Simulation summary

formula; symmetry; theory; result
K2Ge3As3; Pnnm; r²SCAN+rVV10; "average partial charge on potassium by Bader partitioning 0.78 e; average partial charge on germanium by Bader partitioning 0.18 e; average partial charge on arsenic by Bader partitioning -0.71 e"
CrMn6SnN2; P4/mmm; r2SCAN; "average partial charge on chromium by Bader partitioning 0.61 e; average partial charge on manganese by Bader partitioning 0.56 e; average partial charge on tin by Bader partitioning -0.67 e; average partial charge on nitrogen by Bader partitioning -1.67 e"
BaIrSn3; I4mm; r2SCAN; "average partial charge on barium by Bader partitioning 1.25 e; average partial charge on iridium by Bader partitioning -1.34 e; average partial charge on tin by Bader partitioning 0.03 e"
Mg2Zr3PdPt2Al; Amm2; r2SCAN; "average partial charge on magnesium by Bader partitioning 1.51 e; average partial charge on zirconium by Bader partitioning 1.57 e; average partial charge on palladium by Bader partitioning -3.11 e; average partial charge on platinum by Bader partitioning -2.98 e; average partial charge on aluminum by Bader partitioning 1.32 e"